Calculated properties

According to OFR2, SrSnSeTe (space group Pmm2) has a cell volume V of 129.5 Å³, a number of formula units Z of 1 and a volume per atom of 32.38 Å³.
At the r2SCAN level, YZr3N4 (space group Pm-3m) shows a cell volume V (Z = 1) of 100.7 Å³.
At the PBEsol level, Rb2BaSrI6 (space group R3) shows a cell volume V (hexagonal axes) of 1516 Å³, a number of formula units Z of 3 and a volume per atom of 50.55 Å³.
According to HISS, ordered Sn0.5Si0.5 (space group Cm) has a cell volume V of 317.4 Å³, a number of atoms in the cell of 12 and a volume per atom of 26.45 Å³.
According to r2SCAN+D3(BJ)-ATM, GaBNP (space group C2/m) has a cell volume V of 221.0 Å³ and a number of atoms in the cell of 16.
At the PBEsol level, TaV2Rh3Ni6 (space group C2/m) shows a cell volume V (24 atoms) of 288.8 Å³.
According to PET-OMat-S (machine-learned potential), BaPtAs2 (space group Cmcm) has a cell volume V of 384.8 Å³, a number of atoms in the cell of 16 and a volume per atom of 24.05 Å³.
According to PBE, ZrAs (space group Cmcm) has a cell volume V (8 atoms) of 157.6 Å³ and a volume per atom of 19.70 Å³.
According to GAM, ordered InSb0.5As0.5 (space group P3m1) has a cell volume V (4 atoms) of 139.1 Å³.
According to r2SCAN+D3(BJ)-ATM, ScMo5 (space group P4/mmm) has a cell volume V (6 atoms) of 97.68 Å³.
At the r2SCAN level, ScHf5N3 (space group C2/m) shows a cell volume V of 553.3 Å³ and a number of formula units Z of 4.
According to PET-MAD-S 1.6 (machine-learned potential), ordered SrCuSi0.75Ge1.25 (space group Cm) has a cell volume V (32 atoms) of 641.8 Å³ and a volume per atom of 20.06 Å³.